DFT results

Calculations on NiAs-type chromium monoantimonide with PET-OMat-S (machine-learned potential) yield a conventional cell volume of 82.07 Å³ and a number of formula units Z of 2. With r²SCAN, we obtain for CdGdNiGe2 (space group F222) a volume of the conventional unit cell (20 atoms) of 371.3 Å³. With r²SCAN, we obtain for Ge3SSe2 (space group Immm) a volume of the conventional unit cell (12 atoms) of 256.0 Å³ and a volume per atom of 21.33 Å³. With r²SCAN+rVV10, we obtain for Li2NiOsO6 (space group R3) a cell volume (hexagonal axes, Z = 3) of 279.3 Å³ and a volume per atom of 9.310 Å³. With GGA-PBEsol, we obtain for TiV2TaSi4 (space group Pmm2) a cell volume (8 atoms) of 111.8 Å³. With r²SCAN, we obtain for CdMgTe2 (space group P4/mmm) a unit-cell volume of 109.5 Å³ and a number of formula units Z of 1. Calculations on CrCoB8 (space group P2/m) with r²SCAN yield a unit cell volume of 72.70 Å³, a number of atoms in the cell of 10 and a volume per atom of 7.270 Å³. Calculations on Mg2AlNb6C3 (space group Cm) with r²SCAN yield a unit cell volume of 370.6 Å³, a number of atoms in the cell of 24 and a volume per atom of 15.44 Å³. Calculations on ordered HfTiAs0.5Sb0.5 (space group I4mm) with PET-OMAD-S (machine-learned potential) yield a unit-cell volume (12 atoms) of 219.1 Å³. With SevenNet-l3i5+D3(BJ) (machine-learned potential), we obtain for Sc2InAl2N5 (space group P-1) a unit cell volume of 210.1 Å³, a number of formula units Z of 2 and a volume per atom of 10.51 Å³. Calculations on ZrVSe4 (space group P2/m) with rVV10 yield a cell volume V of 140.0 Å³ and a number of atoms in the cell of 6. With r²SCAN+U, we obtain for Cu2NiIrO6 (space group P1) a unit-cell volume (Z = 1) of 102.2 Å³.